Calculated properties

| crystal | symmetry | functional | cell volume [Å³] | number of atoms in the cell |
|---|---|---|---|---|
| KSnTe2 | I4/mcm, tetragonal | r²SCAN+rVV10 | 546.2 | 16 |